Computed values

compound  functional  log10 of the holes per cm³
ZnTe:P (N_P = 10^19 cm⁻³, T_growth = 1000 °C, anion share = 0.3)  HSE (33% exact exchange) defect energies in mass action  19.00